formula; space group; system; functional; bulk modulus [GPa]; lab value
Cu7O12Y; Im-3, #204; -; r2SCAN meta-GGA; 210; -
F6LaRh; Fm-3m, #225; -; r2SCAN meta-GGA; 84; -
AgCo8Fe; P2/c, #13; superlattice, 2/2 stacking; EAM (force field); 157; -
Al3CuHfRh2Zr2; Amm2, #38; -; r2SCAN meta-GGA; 154; -
NRhRuY4Zr; C2, #5; -; r2SCAN meta-GGA; 96; -
La3OSn; Imm2, #44; -; r²SCAN+rVV10; 56; -
Er3Ge13Ru4; Pm-3n, #223; -; r2SCAN meta-GGA; 122; -
CuLi8; C2/m, #12; -; PET-OMat-S (machine-learned potential); 16; -
pyrite-type zinc diselenide; -; -; r²SCAN+rVV10; 70; -
LaRu2GeSi; I4mm; -; PET-MAD-S 1.6 (machine-learned potential); 93; -
In3Rh2Zr3; P-62m, #189; -; r2SCAN meta-GGA; 127; -
Cd5Mg5Y2; Pmmm, #47; superlattice, 1/1 stacking; PET-OMat-S (machine-learned potential); 42; -
C9H7N7; Pc, #7; -; r²SCAN+rVV10; 19; -
AsMn2RbTe; I4mm, #107; -; r²SCAN+rVV10; 28; -
PTe2Y3; P-3m1, #164; -; DFT (PBEsol); 74; -
C5Si3Ti2; I-4m2, #119; -; DFT (PBEsol); 198; -
La4SiTe3; P2/c; -; r²SCAN+rVV10; 59; -
Ga2Ni9Ta; P4/mmm, #123; -; r2SCAN meta-GGA; 216; -
AsN3Sc4; Pm-3m, #221; -; DFT (PBEsol); 153; -
SSe3Si2; P21, #4; -; rVV10; 19; -
NOTi6; P-31c, #163; -; r2SCAN meta-GGA; 165; -
AuBi8Ir3; R-3, #148; -; r²SCAN+rVV10; 95; -
InMg2Sn2; P4/mbm, #127; -; r2SCAN meta-GGA; 46; -
BaCuO6Te; P312, #149; -; r2SCAN meta-GGA; 93; -
iron orthotitanate; Imma, #74; -; vdW-DF-cx; 173; Fe2TiO4 (spinel, Fd-3m): bulk modulus 121 GPa
Hf2Li3O10V3; P-1, #2; -; r²SCAN+U; 101; -
B6Co12GaInNaNi8; F-43m, #216; -; r2SCAN meta-GGA; 202; -
BiInSr; P3m1, #156; -; DFT (PBEsol); 32; -
AgIn8Mg2; P4/mmm, #123; -; r2SCAN meta-GGA; 46; -
GdInO3; P63cm; -; r2SCAN meta-GGA; 154; -
Au2S4SnSr; C2221, #20; -; r2SCAN meta-GGA; 34; -
LuCuO2; Pnma; -; r2SCAN meta-GGA; 126; -